{"formula": "AuMoNbTa", "sg": "F-43m", "xc": "mBEEF", "conventional cell volume (16 atoms) [Å³]": 268.4}
{"formula": "Ca₃S₂Te", "sg": "P-3m1", "xc": "PET-OMAD-S+D3(BJ) (machine-learned potential)", "unit cell volume [Å³]": 143.5, "number of atoms in the cell": 6}